Q: What does PET-MAD-S 1.6+D3(BJ) (machine-learned potential) give for AlAs2B [P-6m2] (remark: doubtful: it relaxed to a cell whose proportions differ from the given one's by over 8%)?
A: The cell volume V (4 atoms) is 91.95 Å³.

Q: What does DFT (PBEsol) give for Y2ZrP3 [Fmmm] (remark: doubtful: it relaxed to a cell whose proportions differ from the given one's by over 8%)?
A: The cell volume V is 489.6 Å³ and the number of atoms in the cell is 24.